{"compound": "Pb4Sn4SeTe7", "space_group": "R3m, no. 160", "system": "at 6 GPa", "method": "HSE06", "calculated smallest direct gap [eV]": 0.276}
{"compound": "CuGaTeS", "space_group": "Cc", "system": "Tm on Cu's site, in the growth that favours it most", "method": "r²SCAN with HSE06 band edges", "remark": "further charges may be stable", "formation energy at the VBM for charge state +2 [eV]": 1.29, "formation energy at the VBM for charge state +1 [eV]": 2.21, "formation energy at the VBM for charge state 0 [eV]": 3.02}